## CaPdCuAl [R3m]
r2SCAN results
interband ε2 at 0.5 eV: 39
interband ε2 at 0.75 eV: 12
interband ε2 at 1 eV: 8.0
interband ε2 at 1.25 eV: 11
interband ε2 at 1.5 eV: 5.1
interband ε2 at 2 eV: 3.2

## YScPt₂Ga₄ [Amm2, orthorhombic]
r2SCAN results
n(Ga 4s) per atom summed over filled states: 1.1
centre of gravity of the occupied Ga 4s states with respect to the Fermi energy: -6.96 eV
n(Ga 4p) per atom summed over filled states: 2.3
centre of gravity of the occupied Ga 4p states with respect to the Fermi energy: -3.34 eV

## AgAuIn [I4mm, tetragonal]
r2SCAN results
interband ε2 at 3 eV: 9.4
interband ε2 at 5 eV: 3.4

## YbUPo₄ [Imm2, orthorhombic]
r2SCAN+rVV10 results
remark: Two compounds that might be among its lowest competing phases, U11Po20 (structure by analogy, space group P4, with 31 atoms in its primitive cell) and U3Po5 (structure by analogy, space group Pnma, with 32 atoms in its primitive cell), went uncalculated, so the energy above the hull may be too low
energy above the convex hull: 39 meV/atom

## NiCd₄Zn₃Sn₈Sb₁₆ [I4̄, tetragonal]
r2SCAN+rVV10 results
site magnetic moment (max.): 0.45 Bohr magnetons
magnetisation μ0M: 0.00 T
magnitude of the spin polarization at the Fermi level: 0.00 %
min(E_non-FM) − EFM: -7 meV per magnetic atom

## Sr₃GeO₅ [P4/ncc, tetragonal]
r2SCAN0 results
theoretical electronic band gap: 5.85 eV

## Ta₄NbMo [C2/m, monoclinic]
r2SCAN results
abs. cross section per particle volume (small sphere in water, 400–700 nm): 13 μm²/μm³
abs. cross section per particle volume (small sphere in water, 700–1350 nm): 5.2 μm²/μm³

## MgHgZn₂S₄ [I4̄2m, tetragonal], S vacancy defect (Vac_{S})
r2SCAN with HSE06 band edges results
E_ZPL (hole capture, initial charge +1): 1.53 eV
E_rel (h⁺ capture at q = +1): 1.45 eV
mean energy of the phonons coupled to hole capture by a centre of charge +1: 12 meV
lower bound on the HR factor for hole capture at charge +1: 118.8
classical nonradiative hole-trapping barrier (defect charge +1 before capture): 0.00 eV

## Be₂Hg₂ZnS₅ [I4̄m2, tetragonal], -3.6% uniaxial strain along [110]
r2SCAN results
lowest optical-branch frequency at the BZ center (negative for an imaginary mode): 16.35 cm-1
mean clamped-ion dielectric constant: 6.569
isotropically averaged refractive index n(λ → ∞): 2.563

## Ag₈SeCl₆ [R3̄, rhombohedral]
r2SCAN results
in-plane (ab) hole effective mass: 2.4 m₀
hole effective mass along c: 2.3 m₀

## CuAuIn₂S₄ [Fmm2, orthorhombic], Cr-on-Cu substitution (Cr_{Cu}), in the growth that favours it most
r2SCAN with HSE06 band edges results
defect formation enthalpy with the Fermi energy at midgap: 1.66 eV

## SrLa₃Mg₄ [Pmmm, orthorhombic]
r2SCAN results
Fermi-level DOS projected onto Sr 4d orbitals (per eV per Sr atom): 0.87
Fermi-level DOS projected onto La 5d orbitals (per eV per La atom): 1.52
Fermi-level DOS projected onto La 4f orbitals (per eV per La atom): 0.12

## amorphous Si59B31Ti10 oxide
r2SCAN+rVV10 results
remark: a learned potential made the glass; the cells have voids
high-frequency dielectric constant: 2.27
ε_static: 4.12

## InAlN2 [Pmc21], N vacancy, site 2a at 0 0.19 0.59
r2SCAN with HSE06 band edges results
remark: further charges may be stable
zero-phonon line for electron capture in charge state +2: 2.13 eV
E_rel (e⁻ capture at q = +2): 0.78 eV
mean phonon energy Eph for capture of an electron by the +2 charge state: 39 meV
lower-bound Huang-Rhys factor for capture of an electron by the defect with charge +2: 19.9
configuration-coordinate crossing-point barrier for electron capture by the +2 charge state: 0.59 eV
peak emission energy Eem for electron capture at charge +2 (if radiative): 1.36 eV

## Ti₅TaCo₄ [P4/mmm, tetragonal]
r2SCAN results
real dielectric function ε1(633 nm): 8.4
imaginary part of the dielectric function at 633 nm: 20

## La5In2Bi2 [Cmce]
r2SCAN+rVV10 results
Vzz(In): 8.89 ×10²¹ V/m²
EFG asymmetry (In): 0.01
size of the In NMR quadrupolar coupling CQ: 166 MHz
highest nuclear quadrupole resonance frequency of indium: 27.6 MHz
Vzz(Bi): 9.79 ×10²¹ V/m²
EFG asymmetry (Bi): 0.65